Simulation summary

Formula & Symmetry & Theory & Stiffness coefficient c$_{11}$ [GPa] & Stiffness coefficient c$_{12}$ [GPa] & Stiffness coefficient c$_{13}$ [GPa] & Stiffness coefficient c$_{22}$ [GPa] & Stiffness coefficient c$_{23}$ [GPa] & Stiffness coefficient c$_{33}$ [GPa] \\
\hline
CaIrSi$_{2}$ & Cmcm, no. 63 & r2SCAN & 158 & 83.9 & 68.4 & 222 & 115 & 159 \\